Simulation summary

Calculations on In₂LiMg₂ (space group Cmcm) with r²SCAN, for the best-conducting or the mean polarisation yield a first plasmon energy Ep (best-conducting or mean polarisation) of 11.51 eV.

With r²SCAN, for the best-conducting or the mean polarisation, we obtain for Y2MgCu2 (space group P4/mbm) a first plasmon energy Ep (best-conducting or mean polarisation) of 12.58 eV.

With r²SCAN+rVV10, for the best-conducting or the mean polarisation, we obtain for AuC₄Rb (space group R3̄m) a first plasmon energy Ep (best-conducting or mean polarisation) of 1.59 eV.

Calculations on LiPo₃Sr (space group C222₁) with r²SCAN+rVV10, for the best-conducting or the mean polarisation yield a first plasmon energy Ep (best-conducting or mean polarisation) of 2.94 eV.

With r²SCAN+rVV10, for the best-conducting or the mean polarisation, we obtain for Br₄LiNaSb (space group I4̄m2) a first plasmon energy Ep (best-conducting or mean polarisation) of 2.59 eV.

Calculations on Cu₇Li₁₁Sb₂ (space group P3̄m1) with r²SCAN, for the best-conducting or the mean polarisation (remark: above a zero of ε1 at 1.79 eV that is too damped to count) yield a first plasmon energy Ep (best-conducting or mean polarisation) of 11.09 eV.